{"formula": "monoclinic HfO2", "sg": "#14", "case": "Ti_{Hf}-C_{O}", "xc": "HSE06", "remark": "some electrons of C_O–Ti_Hf(-3) may be the host's own", "pairing energy (energy cost of separating the pair) for (C_{O}-Ti_{Hf})′′′ from C_{O}′′ + Ti_{Hf}′ [eV]": -0.57}